A N dopant on an O site (N_O) in glassy ZrSiO4 was studied in HSE06 (remark: this method failed its lab check; a learned potential made the glass), where its standard deviation of the (+1/0) charge transition level above the VBM across sites equals 0.53 eV, its standard deviation of the (0/-1) charge transition level above the VBM across sites equals 0.57 eV and its standard deviation of the (+1/-1) charge transition level above the VBM across sites equals 0.49 eV. Al on Ta's site in amorphous Ta2O5 was studied in HSE06 (remark: this method failed its lab check; a learned potential made the glass), where its standard deviation of the (0/-1) charge transition level above the VBM across sites equals 0.25 eV, its standard deviation of the (-1/-2) charge transition level above the VBM across sites equals 0.21 eV and its standard deviation of the (0/-2) charge transition level above the VBM across sites equals 0.16 eV. Within HSE06, a Se dopant on an O site (Se_O) in glassy Al2O3 (remark: this method failed its lab check; a learned potential made the glass; the carrier often lies away from the defect; often metastable) is found to have a standard deviation of the (0/-1) charge transition level above the VBM across sites of 0.27 eV. Within HSE06, C in an interstitial position (C_i) in glassy Y2O3 (remark: this method failed its lab check; a learned potential made the glass) is found to have a standard deviation of the (+2/-2) charge transition level above the VBM across sites of 0.16 eV. A C dopant on an Al site (C_Al) in glassy Al2HfO5 was studied in HSE06 (remark: this method failed its lab check; a learned potential made the glass), where its standard deviation of the (+1/0) charge transition level above the VBM across sites equals 0.23 eV, its standard deviation of the (0/-1) charge transition level above the VBM across sites equals 0.29 eV and its standard deviation of the (+1/-1) charge transition level above the VBM across sites equals 0.09 eV. Within HSE06, a Ba dopant on a Sr site (Ba_Sr) in glassy SrTiO3 (remark: this method failed its lab check; a learned potential made the glass) is found to have a standard deviation of the (+1/0) charge transition level above the VBM across sites of 0.24 eV. Within HSE06, a Si dopant on a La site (Si_La) in glassy La2O3 (remark: this method failed its lab check; a learned potential made the glass) is found to have a standard deviation of the (+1/-1) charge transition level above the VBM across sites of 0.05 eV. Holes trapped by the film itself in glassy As2Se3 was studied in HSE06 (remark: this method missed its lab check; a learned potential made the glass), where its standard deviation of the (+2/+1) charge transition level above the VBM across sites equals 0.36 eV, its standard deviation of the (+1/0) charge transition level above the VBM across sites equals 0.06 eV and its standard deviation of the (+2/0) charge transition level above the VBM across sites equals 0.19 eV. A Pb dopant on a Si site (Pb_Si) in glassy Si2N2O was studied in HSE06 (remark: this method failed its lab check in oxides; a learned potential made the glass; the carrier often lies away from the defect), where its standard deviation of the (+1/0) charge transition level above the VBM across sites equals 0.35 eV. Within HSE06, Cu in an interstitial position (Cu_i) in glassy TiO2 (remark: this method failed its lab check; a learned potential made the glass; the carrier often lies away from the defect) is found to have a standard deviation of the (+1/0) charge transition level above the VBM across sites of 0.06 eV and a standard deviation of the (0/-1) charge transition level above the VBM across sites of 0.04 eV.